Computed values

With DFT (LDA), we obtain for Ba2 Ca1 O6 W1 (C2/m) ([001] axis strained by +2%, remaining dimensions unchanged) a strain energy of 3.715 meV atom⁻¹ and a σ (uniaxial, tension positive) of 4.468 GPa. With MACE-MPA-0 (machine-learned potential), we obtain for In4Bi (P-3m1) (+1.2% shear strain between [0001] and [11-20]) a strain energy of 0.049 meV atom⁻¹ and a σ_shear of 0.041 GPa. With DFT (r2SCAN), we obtain for Al1 Au10 Ga1 Sr2 (P-4m2) ([001] axis strained by -3%, remaining dimensions unchanged) (remark: doubtful) a strain energy of 11.60 meV atom⁻¹. Calculations on Ca1 Ga1 H5 (P21) ((001) in-plane biaxial strain of +3%, no out-of-plane cell relaxation) with r2SCAN+D3(BJ) yield a strain energy of 5.391 meV atom⁻¹ and an average in-plane stress (tensile positive) of 2.604 GPa. With DFT (r2SCAN), we obtain for Ba3 Ni4 O8 Sr1 (Imm2) (ε_[001] = -0.5%, uniaxial) a strain energy of 0.194 meV atom⁻¹ and a σ (uniaxial, tension positive) of -0.659 GPa. Calculations on Si4 Zr5 (R-3m) (+1.5% biaxial strain parallel to (0001)) with DFT (PBEsol) (remark: doubtful) yield a strain energy of 2.223 meV atom⁻¹. With DFT (LDA), we obtain for cubic CdTe (-1% biaxial strain parallel to (110)) a strain energy of 1.484 meV atom⁻¹ and an average in-plane stress (tensile positive) of -0.708 GPa. With PET-OMAD-S (machine-learned potential), we obtain for Ag2 Ba1 Sn2 (I4/mmm) (+0.75% biaxial strain parallel to (100)) a strain energy of 0.913 meV atom⁻¹ and an average in-plane stress (tensile positive) of 0.746 GPa.